DFT results

crystal  symmetry  functional  absorption cross section per unit volume of a small sphere in water from 400 to 700 nm [μm²/μm³]  absorption cross section per unit volume of a small sphere in water from 700 to 1350 nm [μm²/μm³]
GaRhTa  P-6m2  r²SCAN  10  5.1
BaGa5Pd2  Immm  r²SCAN  19  3.9
AgCdHgY  F-43m  r²SCAN  21  4.3
La8Bi3AsTe4  R-3m  r²SCAN+rVV10  10  13